DFT results

Ti3Ir4Al8 (Fm-3m) / r2SCAN (remark: metallic, and in good metals electrons carry most of the heat) / bulk modulus divided by modulus of rigidity 1.72 / longitudinal wave speed c_L 6.10 km/s / shear sound velocity 3.49 km/s / average sound velocity 3.88 km/s / T_Debye 470 K / minimum lattice thermal conductivity 1.2 W/(m K)
In12Mg17 (I-43m) / r2SCAN (remark: metallic, and in good metals electrons carry most of the heat) / bulk modulus divided by modulus of rigidity 4.29 / longitudinal wave speed c_L 3.66 km/s / shear sound velocity 1.54 km/s / average sound velocity 1.74 km/s / T_Debye 182 K / minimum lattice thermal conductivity 0.46 W/(m K)